{"compound": "Fe1 I1 Mn1 Se2", "space_group": "P1̄", "method": "r2SCAN+rVV10", "total spin moment [μB/formula unit]": 0.00}
{"compound": "Fe3 Ni2", "space_group": "R3̄m", "method": "WC", "total spin moment [μB/formula unit]": 9.34}
{"compound": "Ga1 Ir1 Np1 Rh1 Si1", "space_group": "P4/nmm", "method": "r²SCAN", "total spin moment [μB/formula unit]": 0.00}
{"compound": "Ir3 Nb3 Pt7 Ta7", "space_group": "Pmm2", "method": "PBE", "total spin moment [μB/formula unit]": 0.00}
{"compound": "O1 Rb1 Te2 Zr2", "space_group": "P3̄m1", "method": "r2SCAN+rVV10", "total spin moment [μB/formula unit]": 0.00}
{"compound": "Pd1 Pr1 Sn1", "space_group": "P6̄2m", "method": "MS1", "remark": "other calculations of this phase find no net moment", "total spin moment [μB/formula unit]": 2.21}
{"compound": "TlY(C₂O₄)₂·4H₂O", "space_group": "I4₁/a", "method": "r²SCAN", "total spin moment [μB/formula unit]": 0.00}
{"compound": "F3 Sb1", "space_group": "Ama2", "method": "r2SCAN+rVV10", "total spin moment [μB/formula unit]": 0.00}